{"compound": "AuPdCa2P2", "space_group": "No. 187", "method": "r2SCAN", "luminous transmittance T_lum for a 10 nm thin film [%]": 40, "hyperbolic bandwidth [eV]": 0.43, "average imaginary part of the interband relative permittivity (800–2500 nm)": 10}
{"compound": "BaCa10Mg2", "space_group": "Fmmm", "method": "r2SCAN", "luminous transmittance T_lum for a 10 nm thin film [%]": 64, "hyperbolic bandwidth [eV]": 0.00, "average imaginary part of the interband relative permittivity (800–2500 nm)": 24}
{"compound": "Ga3ZnSr2", "space_group": "No. 69", "method": "r2SCAN", "luminous transmittance T_lum for a 10 nm thin film [%]": 55, "hyperbolic bandwidth [eV]": 0.00, "average imaginary part of the interband relative permittivity (800–2500 nm)": 22}
{"compound": "Sc2Ti3TaN6", "space_group": "C2/m", "method": "r2SCAN", "luminous transmittance T_lum for a 10 nm thin film [%]": 71, "hyperbolic bandwidth [eV]": 0.00, "average imaginary part of the interband relative permittivity (800–2500 nm)": 39}
{"compound": "Cs2AgF4", "space_group": "I4/mmm", "method": "r2SCAN", "luminous transmittance T_lum for a 10 nm thin film [%]": 98, "hyperbolic bandwidth [eV]": 0.47, "average imaginary part of the interband relative permittivity (800–2500 nm)": 1.6}
{"compound": "Zr2HfN3", "space_group": "No. 164", "method": "r2SCAN", "luminous transmittance T_lum for a 10 nm thin film [%]": 63, "hyperbolic bandwidth [eV]": 0.00, "average imaginary part of the interband relative permittivity (800–2500 nm)": 12}
{"compound": "La2NSe", "space_group": "No. 160", "method": "r2SCAN", "luminous transmittance T_lum for a 10 nm thin film [%]": 69, "hyperbolic bandwidth [eV]": 0.05, "average imaginary part of the interband relative permittivity (800–2500 nm)": 3.9}
{"compound": "CuTe", "space_group": "No. 164", "method": "r2SCAN+rVV10", "luminous transmittance T_lum for a 10 nm thin film [%]": 71, "hyperbolic bandwidth [eV]": 0.55, "average imaginary part of the interband relative permittivity (800–2500 nm)": 18}
{"compound": "Ta3TiSc3N8", "space_group": "No. 166", "method": "r2SCAN", "luminous transmittance T_lum for a 10 nm thin film [%]": 70, "hyperbolic bandwidth [eV]": 0.00, "average imaginary part of the interband relative permittivity (800–2500 nm)": 14}
{"compound": "PtLa4Se2S", "space_group": "No. 10", "method": "r2SCAN+rVV10", "luminous transmittance T_lum for a 10 nm thin film [%]": 73, "hyperbolic bandwidth [eV]": 0.00, "average imaginary part of the interband relative permittivity (800–2500 nm)": 18}
{"compound": "La4N2BrCl", "space_group": "P-6m2", "method": "r2SCAN", "luminous transmittance T_lum for a 10 nm thin film [%]": 67, "hyperbolic bandwidth [eV]": 0.00, "average imaginary part of the interband relative permittivity (800–2500 nm)": 25}
{"compound": "Y6PSe3S2", "space_group": "No. 12", "method": "r2SCAN", "luminous transmittance T_lum for a 10 nm thin film [%]": 71, "hyperbolic bandwidth [eV]": 0.34, "average imaginary part of the interband relative permittivity (800–2500 nm)": 19}
{"compound": "YSrS2", "space_group": "No. 166", "method": "r2SCAN", "luminous transmittance T_lum for a 10 nm thin film [%]": 90, "hyperbolic bandwidth [eV]": 0.00, "average imaginary part of the interband relative permittivity (800–2500 nm)": 3.6}
{"compound": "C14 Laves phase Na2Cs", "space_group": "No. 194", "method": "r2SCAN", "luminous transmittance T_lum for a 10 nm thin film [%]": 80, "hyperbolic bandwidth [eV]": 0.00, "average imaginary part of the interband relative permittivity (800–2500 nm)": 15}
{"compound": "Y3As2Te", "space_group": "No. 164", "method": "r2SCAN+rVV10", "luminous transmittance T_lum for a 10 nm thin film [%]": 58, "hyperbolic bandwidth [eV]": 0.30, "average imaginary part of the interband relative permittivity (800–2500 nm)": 8.5}